Computed values

We ran r²SCAN+rVV10, averaged at 300 K on Cs₂Ge₂IBr₅ [Pm, no. 6] and found that its mean hole mass is 0.12 mₑ.
When MgZrF6 [Cmcm] is calculated with r²SCAN, averaged at 300 K, the mean hole mass is 7.52 mₑ.
We ran r²SCAN+D4, averaged at 300 K on AgI (silver iodide) [R3m, no. 160] and found that its mean hole mass is 0.95 mₑ.
We ran r²SCAN, averaged at 300 K on CaSnI₄ [Pmma, no. 51] and found that its mean hole mass is 0.55 mₑ.
When BiIBr2 [Pnma] is calculated with r²SCAN+D3, averaged at 300 K, the mean hole mass is 2.04 mₑ.
We ran r²SCAN+U+rVV10, averaged at 300 K on GaCrO₃ [R3c, no. 161] and found that its mean hole mass is 3.03 mₑ.
When BiSbTe₂S [R3m, no. 160] is calculated with r²SCAN, averaged at 300 K, the mean hole mass is 0.15 mₑ.
When BaZnO₂ (barium zincate) [P3₁21, no. 152] is calculated with r²SCAN, averaged at 300 K, the mean hole mass is 4.01 mₑ.
We ran r²SCAN, averaged at 300 K on LuCrSeS [Cm, no. 8] and found that its mean hole mass is 1.65 mₑ.
We ran r²SCAN, averaged at 300 K on SrGeN₂ [I4̄2d, no. 122] and found that its mean hole mass is 1.45 mₑ.
When Sc₂CI₂ [P3̄m1, no. 164] is calculated with r²SCAN+rVV10, averaged at 300 K, the mean hole mass is 0.50 mₑ.
We ran r²SCAN+rVV10, averaged at 300 K on Zr₂N₂ICl [Pmmn, no. 59] and found that its mean hole mass is 0.51 mₑ.
When orthorhombic silicon disulfide is calculated with r²SCAN+rVV10, averaged at 300 K, the mean hole mass is 1.81 mₑ.
We ran a calculation of effective masses (r²SCAN on HSE06's structure, without spin-orbit coupling) on Ba₂ZnAs₂ [Ibam, no. 72] and found that its mean hole mass is 0.60 mₑ, its density-of-states mass of the electrons is 0.65 mₑ, its electron mass in the lightest direction is 0.38 mₑ, its electron mass in the heaviest direction is 1.39 mₑ, its electrons' distance to the next band at their edge is 0.13 eV and its density-of-states mass of the holes is 3.61 mₑ.
We ran r²SCAN+D4, averaged at 300 K on BiCl₃ (bismuth chloride) [R32, no. 155] and found that its mean hole mass is 0.72 mₑ.
When NaZnP [Pnma, no. 62] is calculated with r²SCAN, averaged at 300 K, the mean hole mass is 0.79 mₑ.
When Ba3SbI3 [Pm-3m] is calculated with r²SCAN+rVV10, averaged at 300 K, the mean hole mass is 0.42 mₑ.
When Sr(OH)₂ (strontium hydroxide) [P3̄m1, no. 164] is calculated with r²SCAN+rVV10, averaged at 300 K, the mean hole mass is 2.00 mₑ.
We ran r²SCAN, averaged at 300 K on CuGa₅Se₈ [P4̄2m, no. 111] and found that its mean hole mass is 1.36 mₑ.
When NaSn2N3 [Cmc21] is calculated with r²SCAN+rVV10, averaged at 300 K, the mean hole mass is 2.12 mₑ.
When Li₅PaO₅ [C2/m, no. 12] is calculated with r²SCAN, averaged at 300 K, the mean hole mass is 2.16 mₑ.
When CaInBr₃ [Cmcm, no. 63] is calculated with r²SCAN+rVV10, averaged at 300 K, the mean hole mass is 1.65 mₑ.
When Lu₃GaO₆ [Cmc2₁, no. 36] is calculated with r²SCAN, averaged at 300 K, the mean hole mass is 2.57 mₑ.
We ran r²SCAN, averaged at 300 K on Tl2SnP2S6 [P-3] and found that its mean hole mass is 0.76 mₑ.
We ran r²SCAN+rVV10, averaged at 300 K on CaSnSb₂Br₄ [P2₁/m, no. 11] and found that its mean hole mass is 4.12 mₑ.
We ran r²SCAN, averaged at 300 K on CaZn4O5 [I-4] and found that its mean hole mass is 2.60 mₑ.
When AgZnPS₄ [I4̄, no. 82] is calculated with PBE, averaged at 300 K, the mean hole mass is 1.12 mₑ.
We ran r²SCAN, averaged at 300 K on orthorhombic zinc germanium nitride [Pna2₁, no. 33] and found that its mean hole mass is 1.34 mₑ.
When La2MnPtO6 [R-3] is calculated with r²SCAN, averaged at 300 K, the mean hole mass is 3.10 mₑ.
We ran a calculation of effective masses (r²SCAN on HSE06's structure, without spin-orbit coupling) on Li2SnTeO6 [R3] and found that its mean hole mass is 4.10 mₑ, its density-of-states mass of the electrons is 0.48 mₑ, its electron mass in the lightest direction is 0.40 mₑ, its electron mass in the heaviest direction is 0.55 mₑ, its electrons' distance to the next band at their edge is 4.89 eV and its density-of-states mass of the holes is 11.18 mₑ.
When HfSBr₂ [Immm, no. 71] is calculated with r²SCAN+rVV10, averaged at 300 K, the mean hole mass is 0.56 mₑ.
When TlSbAs4S2 [Pc] is calculated with r²SCAN+rVV10, averaged at 300 K, the mean hole mass is 1.18 mₑ.